First-principles data

Q: What does r2SCAN with spin–orbit coupling give for tetragonal Sc₂Rh₅SiB₂ (P4/mbm) (remark: The undoped crystal's own electrons and holes change the coefficient by 10 μV/K or more up to 10²¹ per cm³ at 300 K, up to 10²¹ at 600 K and up to 10²¹ at 900 K, and the second set's often at heavier doping and lower temperature too. Those values, of which some even have their sign reversed, hang on the overlap, and on giving electrons and holes the same relaxation time. r2SCAN can close a real gap. HSE06 gives these bands no gap)?
A: The undoped conductivity over relaxation time (300 K) is 210 ×10¹⁸ per Ω m s, the undoped conductivity over relaxation time (600 K) is 200 ×10¹⁸ per Ω m s and the undoped conductivity over relaxation time (900 K) is 200 ×10¹⁸ per Ω m s.

Task: estimate the HSE06 with spin–orbit coupling result for antiperovskite Rb₃AuO.
Answer: undoped conductivity over relaxation time (600 K) 0.0024 ×10¹⁸ per Ω m s and undoped conductivity over relaxation time (900 K) 0.090 ×10¹⁸ per Ω m s

Task: estimate the r2SCAN with spin–orbit coupling result for orthorhombic inverse perovskite Sr₃SiO (remark: The undoped crystal's own electrons and holes change the coefficient by 10 μV/K or more up to 10¹⁸ per cm³ at 600 K and up to 10¹⁹ at 900 K, and the second set's often at heavier doping and lower temperature too. Those values hang on the gap, and on giving electrons and holes the same relaxation time. r2SCAN usually makes a gap too narrow. HSE06 gives these bands a gap of 0.71 eV).
Answer: undoped conductivity over relaxation time (300 K) 7.5e-05 ×10¹⁸ per Ω m s, undoped conductivity over relaxation time (600 K) 0.033 ×10¹⁸ per Ω m s and undoped conductivity over relaxation time (900 K) 0.33 ×10¹⁸ per Ω m s

Q: What does r2SCAN with spin–orbit coupling give for tetragonal Cu₂GaAlS₄ (I4̄)?
A: The undoped conductivity over relaxation time (900 K) is 0.00017 ×10¹⁸ per Ω m s.

Q: What does HSE06 with spin–orbit coupling give for Ag2CdSiO4 (I-4)?
A: The undoped conductivity over relaxation time (a, 600 K) is 2.7e-05 ×10¹⁸ per Ω m s, the undoped conductivity over relaxation time (a, 900 K) is 0.0027 ×10¹⁸ per Ω m s, the undoped conductivity over relaxation time (c, 600 K) is 2.1e-05 ×10¹⁸ per Ω m s and the undoped conductivity over relaxation time (c, 900 K) is 0.0022 ×10¹⁸ per Ω m s.

Task: estimate the r2SCAN with spin–orbit coupling result for CaRu2P2 (I4/mmm) (remark: The undoped crystal's own electrons and holes change the coefficient by 10 μV/K or more up to 10²¹ per cm³ at 300 K, up to 10²¹ at 600 K and up to 10²¹ at 900 K, and the second set's often at heavier doping and lower temperature too. Those values, of which some even have their sign reversed, hang on the overlap, and on giving electrons and holes the same relaxation time. r2SCAN can close a real gap. HSE06 gives these bands no gap).
Answer: undoped conductivity over relaxation time (a, 300 K) 300 ×10¹⁸ per Ω m s, undoped conductivity over relaxation time (a, 600 K) 300 ×10¹⁸ per Ω m s, undoped conductivity over relaxation time (a, 900 K) 300 ×10¹⁸ per Ω m s, undoped conductivity over relaxation time (c, 300 K) 470 ×10¹⁸ per Ω m s, undoped conductivity over relaxation time (c, 600 K) 470 ×10¹⁸ per Ω m s and undoped conductivity over relaxation time (c, 900 K) 470 ×10¹⁸ per Ω m s

Task: estimate the r2SCAN with spin–orbit coupling result for monoclinic BaCuSi₂P₃ (P2₁/m) (remark: The undoped crystal's own electrons and holes change the coefficient by 10 μV/K or more up to 10¹⁸ per cm³ at 900 K, and the second set's often at heavier doping and lower temperature too. Those values hang on the gap, and on giving electrons and holes the same relaxation time. r2SCAN usually makes a gap too narrow. HSE06 gives these bands a gap of 1.13 eV).
Answer: undoped conductivity over relaxation time (600 K) 0.0025 ×10¹⁸ per Ω m s and undoped conductivity over relaxation time (900 K) 0.054 ×10¹⁸ per Ω m s

Task: estimate the HSE06 with spin–orbit coupling result for Rb3OBr (Pm-3m).
Answer: undoped conductivity over relaxation time (900 K) 0.00064 ×10¹⁸ per Ω m s

Q: What does r2SCAN with spin–orbit coupling give for La2AgP2O (C2/m) (remark: The undoped crystal's own electrons and holes change the coefficient by 10 μV/K or more up to 10¹⁹ per cm³ at 600 K and up to 10²⁰ at 900 K, and the second set's often at heavier doping and lower temperature too. Those values hang on the gap, and on giving electrons and holes the same relaxation time. r2SCAN usually makes a gap too narrow. HSE06 gives these bands a gap of 0.57 eV)?
A: The undoped conductivity over relaxation time (third, 300 K) is 0.00085 ×10¹⁸ per Ω m s, the undoped conductivity over relaxation time (third, 600 K) is 0.052 ×10¹⁸ per Ω m s and the undoped conductivity over relaxation time (third, 900 K) is 0.24 ×10¹⁸ per Ω m s.

Task: estimate the r2SCAN with spin–orbit coupling result for MgSnN2 (I-42d).
Answer: undoped conductivity over relaxation time (a, 900 K) 0.0011 ×10¹⁸ per Ω m s and undoped conductivity over relaxation time (c, 900 K) 0.0012 ×10¹⁸ per Ω m s

Q: What does HSE06 with spin–orbit coupling give for α-NaFeO2-type KBiS₂?
A: The undoped conductivity over relaxation time (900 K) is 0.0017 ×10¹⁸ per Ω m s.

Q: What does HSE06 with spin–orbit coupling give for orthorhombic Sr₃GeO (Imma)?
A: The undoped conductivity over relaxation time (a, 300 K) is 1.6e-05 ×10¹⁸ per Ω m s, the undoped conductivity over relaxation time (a, 600 K) is 0.013 ×10¹⁸ per Ω m s, the undoped conductivity over relaxation time (a, 900 K) is 0.16 ×10¹⁸ per Ω m s, the undoped conductivity over relaxation time (b, 300 K) is 1.4e-05 ×10¹⁸ per Ω m s, the undoped conductivity over relaxation time (b, 600 K) is 0.012 ×10¹⁸ per Ω m s and the undoped conductivity over relaxation time (b, 900 K) is 0.15 ×10¹⁸ per Ω m s.

Q: What does r2SCAN with spin–orbit coupling give for tetragonal BaAg₂Hg₂O₄ (P4/nbm)?
A: The undoped conductivity over relaxation time (900 K) is 0.0011 ×10¹⁸ per Ω m s.

Task: estimate the r2SCAN with spin–orbit coupling result for monoclinic NaSbS₂.
Answer: undoped conductivity over relaxation time (best conducting, 600 K) 0.00013 ×10¹⁸ per Ω m s, undoped conductivity over relaxation time (best conducting, 900 K) 0.011 ×10¹⁸ per Ω m s, undoped conductivity over relaxation time (second, 600 K) 0.00011 ×10¹⁸ per Ω m s, undoped conductivity over relaxation time (second, 900 K) 0.0087 ×10¹⁸ per Ω m s, undoped conductivity over relaxation time (third, 600 K) 2.4e-05 ×10¹⁸ per Ω m s and undoped conductivity over relaxation time (third, 900 K) 0.0019 ×10¹⁸ per Ω m s

Task: estimate the HSE06 with spin–orbit coupling result for monoclinic Sr₂Sb₂O₂Se₃ (C2/m).
Answer: undoped conductivity over relaxation time (best conducting, 600 K) 0.00018 ×10¹⁸ per Ω m s, undoped conductivity over relaxation time (best conducting, 900 K) 0.013 ×10¹⁸ per Ω m s, undoped conductivity over relaxation time (second, 600 K) 0.00015 ×10¹⁸ per Ω m s, undoped conductivity over relaxation time (second, 900 K) 0.012 ×10¹⁸ per Ω m s, undoped conductivity over relaxation time (third, 600 K) 1.6e-05 ×10¹⁸ per Ω m s and undoped conductivity over relaxation time (third, 900 K) 0.0012 ×10¹⁸ per Ω m s

Q: What does r2SCAN with spin–orbit coupling give for Cu2CdGeTeS3 (Cm) (remark: The undoped crystal's own electrons and holes change the coefficient by 10 μV/K or more up to 10¹⁸ per cm³ at 600 K and up to 10¹⁹ at 900 K, and the second set's often at heavier doping and lower temperature too. Those values, of which some even have their sign reversed, hang on the gap, and on giving electrons and holes the same relaxation time. r2SCAN usually makes a gap too narrow. HSE06 gives these bands a gap of 1.17 eV)?
A: The undoped conductivity over relaxation time (best conducting, 300 K) is 0.00013 ×10¹⁸ per Ω m s, the undoped conductivity over relaxation time (best conducting, 600 K) is 0.046 ×10¹⁸ per Ω m s, the undoped conductivity over relaxation time (best conducting, 900 K) is 0.43 ×10¹⁸ per Ω m s, the undoped conductivity over relaxation time (second, 300 K) is 0.00012 ×10¹⁸ per Ω m s, the undoped conductivity over relaxation time (second, 600 K) is 0.044 ×10¹⁸ per Ω m s and the undoped conductivity over relaxation time (second, 900 K) is 0.39 ×10¹⁸ per Ω m s.